First-principles data

Q: What does r2SCAN give for HfZr2Zn3 in P4/mmm?
A: The volume of the unit cell (Z = 1) is 108.6 Å³.

Q: What does r²SCAN+SOC give for Cs₂CaZn₂S₄ in C2/m, no. 12?
A: The volume of the unit cell is 480.7 Å³ and the number of atoms in the cell is 18.

Task: estimate the r²SCAN+D4 result for SrSn₂Se₄ in Fdd2, no. 43 (remark: it relaxed far from the starting structure).
Answer: volume of the unit cell (Z = 32) 6841 Å³

Task: estimate the PBEsol result for Sc₃Zn₂Si₄ in C2/m, no. 12.
Answer: volume of the unit cell 293.9 Å³, number of atoms in the cell 18 and volume per atom 16.33 Å³

Task: estimate the r2SCAN result for PdSnGe in Cmce.
Answer: volume of the unit cell (Z = 8) 471.6 Å³

Q: What does r2SCAN give for Sc₂Se₂Te in Immm, no. 71?
A: The volume of the unit cell is 270.4 Å³, the number of formula units Z is 2 and the volume per atom is 27.04 Å³.

Task: estimate the SG4 result for CaAu4Ag2 in I4/mmm.
Answer: volume of the unit cell 265.0 Å³, number of atoms in the cell 14 and volume per atom 18.93 Å³

Task: estimate the SevenNet-0 (machine-learned potential) result for RbKLaYO₄ in P2/m, no. 10.
Answer: volume of the unit cell (Z = 1) 146.1 Å³

Task: estimate the r2SCAN result for ScF3 in Pm-3m.
Answer: volume of the unit cell (4 atoms) 66.01 Å³

Task: estimate the r2SCAN result for CaPbBi₂O₈ in P2, no. 3.
Answer: volume of the unit cell (Z = 1) 165.1 Å³ and volume per atom 13.76 Å³

Task: estimate the PET-OMAD-S (machine-learned potential) result for TiV2N in P4/nmm.
Answer: volume of the unit cell 90.86 Å³ and number of formula units Z 2

Task: estimate the PBE+D3(BJ) result for ordered GaAs₀.₇₅P₀.₂₅ in P-43m, no. 215.
Answer: volume of the unit cell (8 atoms) 177.6 Å³